At the HSE06+D3(BJ) level, C$_{4}$H$_{9}$P$_{7}$ in P2$_{1}$/m, #11 shows a formation energy from the elements of 0.23 eV/atom.

At the r²SCAN level, pyrochlore yttrium dititanate shows a magnetic moment of 0.00 μB/atom.

At the r²SCAN shifted to the HSE06 gap level, Na$_{2}$LaHgF$_{8}$ in P$\bar{1}$, #2 shows a long-wavelength index of refraction of 1.67, an ε$_{∞}$ of 2.78, a refractive index at 589 nm of 1.79, a long-wavelength birefringence of 0.295, a refractive-index anisotropy at 589 nm of 0.446 and an optical absorption edge at 1 μm⁻¹ (direct transitions only) of 2.37 eV.

According to r²SCAN, La$_{2}$Co$_{2}$Ni in C2/m, #12 has a plasma frequency ω$_{p}$ of 1.65 eV, a square root of the mean-square Fermi velocity of 1.83 ×10⁵ m/s, a ρλ of 36.9 ×10⁻¹⁶ Ω m², a lowest free-carrier plasma energy of 1.56 eV, a largest principal plasma frequency of 1.80 eV and a resistivity–mean free path product along the best axis of 30.7 ×10⁻¹⁶ Ω m².

According to r²SCAN+rVV10, Ba2Bi3 in P4/mbm has a density of states at the Fermi level of 0.59 per eV per atom.

At the r²SCAN+U level, LiVO$_{2}$ in C2/m, #12 shows an E_above_hull of 0.0 meV atom⁻¹ and a crystallographic density D$_{x}$ of 4.17 g/cm3. Experimentally, LiVO2 (R-3m) has a density of 4.4 g/cm³.

At the r²SCAN level, NbIr$_{4}$Al$_{5}$ in P4/mmm, #123 shows a plasma frequency ω$_{p}$ of 4.14 eV, a square root of the mean-square Fermi velocity of 7.05 ×10⁵ m/s, a ρλ of 21.8 ×10⁻¹⁶ Ω m², a lowest free-carrier plasma energy of 3.95 eV, a largest principal plasma frequency of 4.24 eV and a resistivity–mean free path product along the best axis of 20.4 ×10⁻¹⁶ Ω m².

According to r²SCAN+rVV10, Ba$_{2}$YPaO$_{6}$ in Fm$\bar{3}$m, #225 has a bulk modulus B of 131 GPa.

At the r²SCAN level, Sc3RuGa3Ge2 in P-62m shows a Sc-site V$_{zz}$ of -1.57 ×10²¹ V/m², a quadrupole asymmetry parameter for scandium of 1, an absolute value of eQV_zz/h at the scandium nucleus of 8.35 MHz, a max. NQR freq. (Sc) of 1.60 MHz, a Ru-site V$_{zz}$ of 2.79 ×10²¹ V/m² and a quadrupole asymmetry parameter for ruthenium of 0.00.

At the PBEsol level, titanium(IV) nitride in C2/m, #12 (remark: without LO-TO splitting) shows a highest-frequency Γ mode without LO–TO splitting of 769 cm⁻¹.

At the r²SCAN level, magnesium thioaluminate in I$\bar{4}$, #82 shows a 3p-projected electron count per Al site in the occupied bands of 1.6, a 3p-projected electron count per S site in the occupied bands of 4.9 and a DOS-weighted average of E − E$_{VBM}$ over occupied S 3p states of -1.76 eV.

At the r²SCAN level, ScPdAl$_{4}$ in Cmcm, #63 (remark: metallic, and in good metals electrons carry most of the heat) shows a Pugh's ratio B/G of 1.97, a compressional wave velocity of 6.45 km/s, a shear wave velocity of 3.55 km/s, a mean sound speed of 3.96 km/s, a characteristic Debye temperature Θ of 456 K and a minimum phonon thermal conductivity of 1.1 W/m-K.

According to r²SCAN, CaMg5Au2 in Immm has a rigidity modulus of 20.8 GPa, a modulus of elasticity in tension of 54.7 GPa, a ν of 0.32, a crystallographic density D$_{x}$ of 5.09 g/cm3, a bulk modulus B of 48.9 GPa and an A^U of 1.9.

At the r²SCAN level, HfAs$_{8}$O$_{18}$ in C2/c, #15 shows a Hf-site V$_{zz}$ of -12.8 ×10²¹ V/m², a quadrupole asymmetry parameter for hafnium of 0.16, an absolute value of eQV_zz/h at the hafnium nucleus of 1045 MHz and a max. NQR freq. (Hf) of 223 MHz.

According to r²SCAN, Na$_{2}$LiScF$_{6}$ in P2$_{1}$/c, #14 has an energy of the next conduction band above the lowest one of 0.00 eV, a hole effective mass m$_{p}$* of 13 mₑ, a hole density-of-states effective mass of 20 mₑ, an effective valence band density of states (300 K) of 2.2e+21 per cm³ and an energy spacing of the two uppermost valence bands of 0.00 eV.

At the r²SCAN+D3(BJ) level, Sb$_{2}$Ga$_{2}$SSe$_{5}$ in P$\bar{3}$m1, #164 (uniaxially strained by +1% along [11$\bar{2}$0]) shows a V/N of 23.8 Å3/atom.

At the r²SCAN and r²SCAN+rVV10 level, CaB3O3(OH)5·H2O in P-1 shows a highest polar longitudinal optical phonon frequency of 3749 cm⁻¹.

According to r²SCAN+U, lithium manganate(V) in Pmn2$_{1}$, #31 has a mean on-site force constant Φ$_{ii}$ of Li of 74 N/m, a mean on-site force constant Φ$_{ii}$ of Mn of 686 N/m and a mean on-site force constant Φ$_{ii}$ of O of 236 N/m.

At the r²SCAN+rVV10 level, a (1 0 0)-oriented surface of ordered Hg$_{0.5}$Cd$_{0.5}$Te in Pnma, #62 shows a surface ionization potential (IP) of 5.20 eV.

According to r²SCAN, a (1 0 1)-oriented surface of Y$_{2}$Ge$_{3}$ in Immm, #71 (Ge-terminated, with Y beneath and, on the other side, Y-terminated, with 2 Ge beneath) has a mean surface energy γ of 1.06 J m-2 and a mean surface stress (f$_{xx}$ + f$_{yy}$)/2 (tension positive) of 1.0 N/m.

At the HSE06 level, Be$_{4}$HgPo$_{4}$Te in I$\bar{4}$, #82 shows a calculated minimum direct band gap of 1.84 eV and a calculated electronic band gap E$_{g}$ with SOC included of 1.07 eV.

According to r²SCAN+U+rVV10, LaFe$_{2}$Br$_{8}$ in Cm, #8 has a mean atoms-in-molecules (AIM) charge on La of 2.01 e, a mean atoms-in-molecules (AIM) charge on Fe of 1.29 e and a mean atoms-in-molecules (AIM) charge on Br of -0.58 e.

At the r²SCAN level, Mg$_{3}$HfPt$_{12}$ in P4/mmm, #123 shows an unscreened free-carrier plasma energy ħω_p of 4.73 eV, a minimum principal-axis bare plasma energy ħω_p,min of 3.95 eV, a ħω of the lowest plasmon of 21.18 eV, a solar absorptance α$_{s}$ (opaque) of 36 %, a T$_{vis}$ of a 10 nm film of 12 % and a hyperbolic window width of 0.00 eV.

According to r²SCAN, TiNbAs$_{2}$ in P$\bar{3}$m1, #164 has a mean atoms-in-molecules (AIM) charge on Ti of 1.42 e, a mean atoms-in-molecules (AIM) charge on Nb of 1.24 e and a mean atoms-in-molecules (AIM) charge on As of -1.33 e.